Computed values

ZrN (100)/hexagonal La (0001) junction / r²SCAN+rVV10 / work of separation: 1.91 J/m² / shortest distance across: 2.63 Å / contact potential: -1.13 eV
NH4InI3 in Pmm2, orthorhombic / r²SCAN+rVV10 / reflectance (450 nm): 15 % / reflectance (550 nm): 12 % / reflectance (633 nm): 9 % / reflectance (650 nm): 8 %
PtGa5 in I4/mcm, tetragonal / r2SCAN meta-GGA (remark: metallic, and in good metals electrons carry most of the heat) / bulk over shear modulus: 1.82 / longitudinal sound speed: 4.41 km/s / transverse sound speed: 2.48 km/s / mean sound speed: 2.76 km/s / Debye temperature: 319 K / minimum lattice thermal conductivity: 0.79 W/(m K)
ZrFeNiSi2 in I-4m2 / r2SCAN meta-GGA / absorption of a small sphere in water (400 to 700 nm): 16 μm²/μm³ / absorption of a small sphere in water (700 to 1350 nm): 6.5 μm²/μm³
Rb4Mg3H10 in Cmce, orthorhombic / r²SCAN shifted to the HSE06 gap / refractive index at long wavelengths: 1.70 / electronic permittivity: 2.89 / refractive index at 589 nm: 1.74 / birefringence at long wavelengths: 0.006 / birefringence at 589 nm: 0.007 / Abbe number: 25
Sr2Pt6AlP in R-3m, rhombohedral / r2SCAN meta-GGA / unscreened plasma energy of free electrons: 2.83 eV / least unscreened plasma energy over polarisations: 1.55 eV / sunlight absorbed by an opaque piece: 46 % / daylight through a 10 nm film: 26 % / width of hyperbolic range: 0.00 eV / mean interband ε2 from 800 to 2500 nm: 28
C18H12N6O4Zn in C2, monoclinic / HSE06 hybrid DFT / electronic permittivity: 2.79 / refractive index: 1.67 / birefringence: 0.299 / reflectance below the gap: 0.063 / electronic polarisability: 37.4 Å³ per formula unit
R-3m NiBr2(0001) on P63/mmc CuScO2(10-10) / r²SCAN+rVV10 with HSE06 band edges / valence offset (film less substrate): -1.25 eV / conduction offset (film less substrate): -1.62 eV
YNiGa4 in Cmcm, orthorhombic / r2SCAN meta-GGA / elastic constant (C11): 173 GPa / elastic constant (C12): 51.0 GPa / elastic constant (C13): 80.9 GPa / elastic constant (C22): 180 GPa / elastic constant (C23): 57.3 GPa / elastic constant (C33): 150 GPa
Tl5At2F3 in C2/m, monoclinic / r²SCAN shifted to the HSE06 gap with spin–orbit coupling / computed onset above band gap: 0.55 eV / onset of direct absorption at 10 per μm: 2.29 eV / direct absorption at 589 nm: 0.58 per μm / efficiency of an ideal solar cell 0.5 μm thick by direct absorption: 14.3 %
LaYMn2Si2C in Cm, monoclinic / r2SCAN meta-GGA / Curie Weiss temperature: -1100 K / magnon bandwidth: 192 meV
HfPtAl5 in P4/mmm / r2SCAN meta-GGA / reflectance (450 nm): 52 % / reflectance (550 nm): 52 % / reflectance (633 nm): 58 % / reflectance (650 nm): 58 %